| crystal | symmetry | functional | result |
|---|---|---|---|
| orthorhombic Ga2InNAs2 | Imm2, no. 44 | r2SCAN | conventional cell volume 240.0 Å³; number of formula units Z 2; volume per atom 20.00 Å³ |
| LiZrRuSb | F-43m | HSE06 | conventional cell volume 259.9 Å³; number of atoms in the cell 16; volume per atom 16.24 Å³ |
| GeSnC | F222 | PET-OMat-S (machine-learned potential) | conventional cell volume 454.1 Å³; number of atoms in the cell 24 |
| monoclinic Ga5ZnAg6 | C2/m, no. 12 | PET-OMAD-S (machine-learned potential) | conventional cell volume 390.0 Å³; number of atoms in the cell 24 |
| rhombohedral AlZn | R-3m, no. 166 | r2SCAN | conventional cell volume (hexagonal axes, Z = 6) 182.8 Å³; volume per atom 15.23 Å³ |
| Sr2IrSi2 | C2/m | r2SCAN | conventional cell volume 477.8 Å³; number of atoms in the cell 20 |
| PbAt2 | Cmc21 | rVV10 | conventional cell volume (12 atoms) 542.2 Å³ |
| rhombohedral InLaS2 | R-3m, no. 166 | PET-OMAD-S (machine-learned potential) | conventional cell volume (hexagonal axes) 325.5 Å³; number of formula units Z 3 |
| calcite-type CdCO3 | - | PBEsol | conventional cell volume (hexagonal axes) 344.7 Å³; number of atoms in the cell 30 |
| tetragonal Zn4PtHf5 | P4/mmm, no. 123 | PET-OMat-S (machine-learned potential) | conventional cell volume 180.8 Å³; number of formula units Z 1; volume per atom 18.08 Å³ |
| Al2In2NP2As | Pm | SOGGA11 | conventional cell volume (Z = 1) 165.1 Å³ |
| hexagonal La2O3 | - | rVV10 | conventional cell volume (5 atoms) 84.23 Å³ |